Simulation summary

compound	symmetry	case	theory	remark	result
Cs₃Bi (tricesium bismuthide)	Fm3̄m	conduction electrons	r2SCAN+SOC	The undoped crystal's own electrons and holes change the coefficient by 10 μV/K or more up to 10¹⁸ per cm³ at 900 K, and the second set's often at heavier doping and lower temperature too. Those values hang on the gap, and on giving electrons and holes the same relaxation time. r2SCAN usually makes a gap too narrow. HSE06 gives these bands a gap of 0.54 eV	(PF/τ)_max (300 K, abs(S) ≥ 100 μV/K) 1.5 ×10¹⁰ W/(m K² s)
Ga2 Ni3 Pt4	C2/m	-	r²SCAN	-	modulus of rigidity 60.9 GPa; modulus of elasticity 167 GPa; Poisson's ratio 0.37; density ρ 15 g/cm^3; bulk modulus 215 GPa; A^U 0.78
bixbyite In2O3	Ia-3	Pb on In's site, site 24d at 0.28 0 0.25, in the growth that favours it most	r2SCAN with HSE06 band edges	further charges may be stable	formation energy (charge +1, Fermi level at VBM) -1.62 eV; formation energy (charge -1, Fermi level at VBM) 4.01 eV
MgFeP4O12	C2/c	at 600 K	r2SCAN+U	-	median vg of heat-carrying phonons 2.7 km/s